Q: What does PBEsol give for ZnIn2SnO6 in R-3, rhombohedral?
A: The Debye temperature derived from elastic moduli is 416.8 K.

Q: What does PBEsol give for AgGaSnS4 in I-4, tetragonal?
A: The Debye temperature derived from elastic moduli is 231.8 K.

Q: What does PET-OMAD-S (machine-learned potential) give for CGe3Si6 in Imm2, orthorhombic?
A: The Debye temperature derived from elastic moduli is 485.1 K.

Task: estimate the PET-OMat-S (machine-learned potential) result for Pt4NiAl4Co in Amm2, orthorhombic.
Answer: Debye temperature derived from elastic moduli 275.6 K